DFT results

LDA predicts that AlBSb2 (space group P-4m2) has a lowest optical phonon frequency at Γ (imaginary shown as negative) of 44.58 cm-1.

r²SCAN+rVV10 gives BaSb<sub>2</sub>As (space group C2/m, #12) a Fermi-level DOS projected onto Ba 5d orbitals (per eV per Ba atom) of 0.10, a Fermi-level DOS projected onto Sb 5s orbitals (per eV per Sb atom) of 0.009, a Fermi-level DOS projected onto Sb 5p orbitals (per eV per Sb atom) of 0.15, a Fermi-level DOS projected onto As 4s orbitals (per eV per As atom) of 0.028 and a Fermi-level DOS projected onto As 4p orbitals (per eV per As atom) of 0.082.

r²SCAN+rVV10 gives C<sub>21</sub>H<sub>14</sub>O<sub>2</sub>Se (space group P1, #1) a C–H nearest-neighbor distance of 1.08 Å, a C–O nearest-neighbor distance of 1.21 Å, a d<sub>NN</sub>(C–C) of 1.36 Å and a C–Se nearest-neighbor distance of 1.92 Å.

r²SCAN with HSE06 band edges predicts that a cobalt-on-aluminum substitution (Co<sub>Al</sub>) in zinc blende aluminum phosphide (space group F-43m, #216) has a luminescence band width at 300 K for capture of an electron by the defect with charge 0 of 0.30 eV.

r²SCAN+rVV10 gives Na3Bi3PaTe8 (space group R-3m) a V<sub>zz</sub>(Na) of -0.085 ×10²¹ V/m², a η<sub>Q</sub>(Na) of 0.13, a Na NQCC (absolute value) of 0.213 MHz, a highest zero-field quadrupole resonance frequency of the Na nuclei of 0.107 MHz, a V<sub>zz</sub>(Bi) of 6.49 ×10²¹ V/m² and a η<sub>Q</sub>(Bi) of 0.72.

r²SCAN+U gives the lanthanum cobalt tin oxide La<sub>2</sub>CoSnO<sub>6</sub> (space group P2<sub>1</sub>/c, #14) a hole effective mass at 15° from the c* axis of 3.0 m_0, a b-axis hole mass m<sub>h</sub>,b of 3.9 m_0 and an effective mass of holes at 15° to the a-axis of 5.5 m_0.

r²SCAN+rVV10+SOC predicts that the yttrium nickel boride YNiB<sub>2</sub> (space group Amm2, #38) (at p = 2 GPa) has an average DOS within approximately ±0.2 eV of the Fermi level of 0.578 states/eV per atom and an average Fermi velocity of 2.824 10⁵ m/s.

r2SCAN gives the potassium neodymium palladium oxide KNdPdO<sub>3</sub> (space group C2/m, #12) (remark: 4f levels left out) a dE_g/dP of 5.4 meV/GPa, a theoretical dE_g/d ln V of -0.38 eV, a theoretical direct-gap volume deformation potential a<sub>V</sub> of -0.81 eV and a bulk modulus B of 70.6 GPa.

r2SCAN predicts that intermetallic Sr<sub>2</sub>InSn (space group P2<sub>1</sub>/m, #11) has a rigidity modulus of 23.4 GPa, a modulus of elasticity in tension of 56.8 GPa, a Poisson's ratio of 0.21, a theoretical density of 4.76 g/cm³, a bulk modulus B of 32.9 GPa and a universal anisotropic index of 0.25.

r2SCAN predicts that intermetallic LaNiRhIn (space group Pmma, #51) has a DOS at the Fermi level of 0.67 per eV per atom.

HSE06 gives the zirconium titanium selenide Zr<sub>2</sub>TiSe<sub>6</sub> (space group C2/m, #12) a theoretical band gap E<sub>g</sub> of 0.64 eV.

r²SCAN+rVV10 gives the (100) surface of KAg4F5 (space group I4/m) a surface energy per unit area of 0.51 J/m^2.

SevenNet-0 (machine-learned potential) gives Zn2AgS4 (space group Fd-3m) a longitudinal wave velocity of the polycrystalline aggregate of 4.019 km/s, a speed of sound (shear waves, polycrystal) of 1.096 km/s and a θ<sub>D</sub>^el of 137.3 K.

HSE06 predicts that the europium magnesium cadmium arsenide EuMgCdAs<sub>2</sub> (space group P3m1, #156) has a theoretical band gap E<sub>g</sub> of 0.85 eV.

r²SCAN+rVV10 shifted to the HSE06 gap predicts that CmBr<sub>2</sub>Cl (space group Pm, #6) has a long-wavelength index of refraction of 2.03, an ε<sub>∞</sub> of 4.12, a RI at 589 nm of 2.08, a Δn (long-wavelength limit) of 0.058, a birefringence at 589 nm of 0.064 and a V-number of 31.

r2SCAN predicts that the lead tin cadmium selenide Pb<sub>2</sub>SnCdSe<sub>4</sub> (space group Pm, #6) (keeping the Pb<sub>2</sub>SnZnSe<sub>4</sub> lattice) has a lowest optical phonon frequency at Γ (imaginary shown as negative) of 19.38 cm-1, a mean high-frequency relative permittivity of 8.758 and a polarization-averaged long-wavelength refractive index of 2.959.

r2SCAN predicts that HfNbCAs (space group P6<sub>3</sub>mc, #186) has an arsenic 4s band centre (filled states only, Fermi level at zero) of -11.54 eV, a 4p orbital population per As atom (occupied states) of 3.6 and an arsenic 4p band centre (filled states only, Fermi level at zero) of -3.57 eV.

r2SCAN gives intermetallic TaPdPtCu (space group I-4m2, #119) a 3d orbital population per Cu atom (occupied states) of 9.7 and a copper 3d band centre (filled states only, Fermi level at zero) of -3.43 eV.

r2SCAN gives intermetallic TaVRhIr (space group I-4m2, #119) an average Bader volume of Ta of 12.9 Å³, an average Bader volume of V of 9.8 Å³, an average Bader volume of Rh of 16.8 Å³ and an average Bader volume of Ir of 19.9 Å³.

r2SCAN gives intermetallic VWCr<sub>2</sub> (space group P4/nmm, #129) a theoretical density of 10.14 g/cm³, an energy above the lowest-energy combination of other phases of 28 meV per atom, a cohesive energy of 4.92 eV per atom and a DOS at the Fermi level of 0.38 per eV per atom.

r²SCAN with HSE06 band edges gives a sulfur-on-fluorine substitution (S<sub>F</sub>) in rhombohedral samarium oxyfluoride (remark: further charges may be stable) a luminescence band width at 300 K for capture of an electron by the defect with charge 0 of 0.66 eV.

r2SCAN gives the (010) surface of MgZr3PdPt2Al2 (space group Amm2) (ending in MgZrPd over Al and, on the other side, ending in Al over Pt) a surface energy γ̄ (mean of top and bottom surfaces) of 1.87 J/m^2 and a mean tensile surface stress τ (in-plane average) of 1.3 N/m.

HSE06 predicts that the calcium iron silicide CaFe<sub>2</sub>Si<sub>2</sub> (space group I4/mmm, #139) (uniaxial [100] strain of +2%, laterally clamped) has a magnetization M of 1.13 μB/atom.

r2SCAN gives intermetallic DyCr<sub>4</sub>Al<sub>8</sub> (space group I4/mmm, #139) a mean-field transition temperature T<sub>MF</sub> without 4f moments of 2800 K, a Weiss temperature neglecting the 4f magnetic moments of -1570 K and a magnon band width of 599 meV.